With r²SCAN, we obtain for AlPt<sub>2</sub>LaSi (P4/nmm) a zz component of the La electric-field-gradient tensor in its principal axis system of 7.67 ×10²¹ V/m², an asymmetry parameter η of the La EFG tensor of 0.00, a La quadrupolar coupling constant C<sub>Q</sub> (absolute value) of 38.2 MHz, a position of the highest-frequency peak in the lanthanum NQR spectrum of 8.19 MHz, a zz component of the Al electric-field-gradient tensor in its principal axis system of -0.37 ×10²¹ V/m² and an asymmetry parameter η of the Al EFG tensor of 0.00.

With r²SCAN, we obtain for Mn<sub>2</sub>Y<sub>2</sub>GeSiC (Cm) an occupied Ge 4p band center relative to the Fermi level of -3.14 eV, a 3p-projected electron count per Si site in the occupied bands of 3.2, an occupied Si 3p band center relative to the Fermi level of -3.16 eV, a 2p-projected electron count per C site in the occupied bands of 3.4 and an occupied C 2p band center relative to the Fermi level of -3.27 eV.

With r²SCAN, we obtain for Zr<sub>2</sub>Ba<sub>5</sub>N<sub>6</sub> (C2/c) a zz component of the Zr electric-field-gradient tensor in its principal axis system of 13.5 ×10²¹ V/m², an asymmetry parameter η of the Zr EFG tensor of 0.73, a Zr quadrupolar coupling constant C<sub>Q</sub> (absolute value) of 57.4 MHz and a position of the highest-frequency peak in the zirconium NQR spectrum of 15.9 MHz.

Calculations on zincblende CaTe (at a pressure of 1.5 GPa) with GGA-PBEsol (remark: without LO-TO splitting) yield a maximum zone-center phonon frequency (no LO-TO splitting) of 192 1/cm.

With r²SCAN, we obtain for Sc2GeSe (P63/mmc) an enthalpy of formation of -1.4 eV per atom.

With GGA-PBEsol, we obtain for Mn<sub>4</sub>NbZr (P-3m1) a N(E) within ~0.4 eV of E<sub>F</sub> of 1.413 states/eV per atom, a spin polarization near the Fermi level of 2.08 %, an isotropic shear modulus μ (Hill approximation) of 57.92 GPa, a Young's modulus (Voigt–Reuss–Hill average) of 159.9 GPa, an elastic tensor component C<sub>11</sub> of 300.5 GPa and an elastic tensor component C<sub>12</sub> of 201.9 GPa.

With r2SCAN+rVV10, we obtain for Fm-3m Li<sub>2</sub>Se(110) covered by P4<sub>2</sub>/mnm GeO<sub>2</sub>(100) a separation work of 1.15 J/m^2, a minimum atom–atom distance between film and substrate of 1.83 Å and an interfacial dipole of 2.15 eV.

With r2SCAN with HSE06 band edges, we obtain for a native O interstitial (O<sub>i</sub>) in Mg<sub>4</sub>Sb<sub>2</sub>O<sub>9</sub> (P-3c1) (in the growth environment that most promotes this defect) a defect formation energy of the +2 charge state for E<sub>F</sub> at the valence band edge of 1.71 eV, a defect formation energy of the +1 charge state for E<sub>F</sub> at the valence band edge of 2.35 eV, a defect formation energy of the 0 charge state for E<sub>F</sub> at the valence band edge of 3.38 eV, a defect formation energy of the -1 charge state for E<sub>F</sub> at the valence band edge of 7.38 eV and a defect formation energy of the -2 charge state for E<sub>F</sub> at the valence band edge of 10.76 eV.

With r²SCAN, we obtain for B<sub>7</sub>NP<sub>6</sub> (I-4m2) a V/N of 11 Å^3/atom.

Calculations on ScYSb<sub>2</sub> (P4/mmm) with r2SCAN+rVV10 yield an unscreened free-carrier plasma energy ħω_p of 2.30 eV, a lowest bare plasma energy over all polarisations of 2.24 eV, a lowest plasmon excitation energy of 15.24 eV, an opaque-surface solar absorptance α<sub>sol</sub> of 57 %, a daylight transmission at 10 nm thickness of 31 % and a bandwidth of hyperbolic dispersion of 0.00 eV.

With r2SCAN + SOC, we obtain for conduction-band electrons in InCa<sub>3</sub>As<sub>2</sub>N (Immm) (remark: The undoped crystal's own electrons and holes change the coefficient by 10 μV/K or more up to 10¹⁸ per cm³ at 300 K, up to 10¹⁹ at 600 K and up to 10²⁰ at 900 K, and the second set's often at heavier doping and lower temperature too. Those values hang on the gap, and on giving electrons and holes the same relaxation time. r2SCAN usually makes a gap too narrow. HSE06 gives these bands a gap of 0.02 eV) a (S²σ/τ)_max at T = 300 K subject to abs(S) ≥ 100 μV/K of 1.8 ×10¹⁰ W/(m K² s) and a (S²σ/τ)_max at T = 600 K subject to abs(S) ≥ 100 μV/K of 15 ×10¹⁰ W/(m K² s).

Calculations on Xe (Fm-3m) with SevenNet-l3i5+D3(BJ) (machine-learned potential) yield an isotropic shear modulus μ (Hill approximation) of 0.95 GPa, a Young's modulus (Voigt–Reuss–Hill average) of 2.71 GPa, an elastic tensor component C<sub>11</sub> of 7.28 GPa, an elastic tensor component C<sub>12</sub> of 6.30 GPa, an elastic tensor component C<sub>44</sub> of 1.46 GPa and a Poisson's ratio (Voigt–Reuss–Hill average) of 0.432.

With r²SCAN, we obtain for Pt<sub>5</sub>Ge<sub>2</sub> (C2/c) an interband contribution to ε<sub>2</sub> at 0.5 eV of 79, an interband contribution to ε<sub>2</sub> at 0.75 eV of 49, an interband contribution to ε<sub>2</sub> at 1 eV of 41, an interband contribution to ε<sub>2</sub> at 1.25 eV of 40, an interband contribution to ε<sub>2</sub> at 1.5 eV of 37 and an interband contribution to ε<sub>2</sub> at 2 eV of 24.

With r²SCAN, we obtain for Ti<sub>4</sub>GeSiN<sub>2</sub> (P-6m2) a small-sphere absorption in water over the 400–700 nm range of 15 μm²/μm³ and a small-sphere absorption in water over the 700–1350 nm range of 5.7 μm²/μm³.

Calculations on Ba2Pt3RhO12 (R-3m) with r²SCAN yield a Curie transition temperature of 200 K, a mean-field ordering temperature of 321 K, a Weiss temperature of 239 K and a magnon bandwidth of 272 meV.

With r2SCAN+U, we obtain for AuCoO<sub>2</sub> (P6<sub>3</sub>/mmc) (remark: without LO-TO splitting) a maximum zone-center phonon frequency (no LO-TO splitting) of 686 1/cm.